Calculated properties

## La2Ni4GaAs3 in P-4m2
r2SCAN meta-GGA results
PDOS(EF) of arsenic 4p orbitals per eV per atom of As: 0.29

## TiRu4Si3 in Pmmm
r2SCAN meta-GGA results
principal component of the electric field gradient at the titanium site: -3.34 ×10²¹ V/m²
ηQ(Ti): 0.43
magnitude of the Ti quadrupole coupling constant: 19.9 MHz
highest-frequency Ti NQR line: 4.19 MHz

## Pt3Pd2Cu in P-3m1
revTPSS results
average DOS within approximately ±0.2 eV of the Fermi level: 1.479 states/eV per atom

## Rb2EuGaSi4O12 in No. 15
r2SCAN meta-GGA results
principal component of the electric field gradient at the gallium site: 2.38 ×10²¹ V/m²
ηQ(Ga): 0.57
magnitude of the Ga quadrupole coupling constant: 9.84 MHz
highest-frequency Ga NQR line: 5.18 MHz

## barium iron oxide (BaFe6O10) in No. 202
r²SCAN+U results
ρ_calc: 3.65 g/cm3

## ZrNb2O5 in P21/c
r²SCAN+rVV10 results
ρ_calc: 6.60 g/cm3
energy relative to competing phases: 8 meV/atom
E_coh per atom: 7.27 eV atom⁻¹
Fermi-level density of states: 0.12 per eV per atom

## Hg2TeO3 in Pma2
r²SCAN+rVV10 shifted to the HSE06 gap results
E_onset (direct absorption, α = 1/μm): 3.12 eV
computed E_onset − Eg: 0.15 eV
E_onset (direct absorption, α = 10/μm): 3.61 eV
direct absorption coefficient at 589 nm: 0.00 per μm
theoretical maximum power conversion efficiency of a 0.5 μm thick solar cell from direct absorption: 3.1 %

## V6RhIr intermetallic in No. 200
r2SCAN meta-GGA results
perceptual lightness L*: 85
a* (CIELAB colour): 1
CIE 1976 b* coordinate: 3
C*ab: 3